Calculated properties

r²SCAN predicts that K2Li2Cd2Se3S [#5] has a unit cell volume of 507.0 Å³ and a number of formula units Z of 2.
PBE gives LiBS2 [#122] a cell volume of 238.6 Å³ and a number of formula units Z of 4.
r2SCAN+rVV10 predicts that KTaH2Cl8 [#2] has a unit cell volume (Z = 1) of 301.4 Å³.
PBE predicts that Re2MoO9 [#123] has a conventional cell volume (12 atoms) of 162.7 Å³.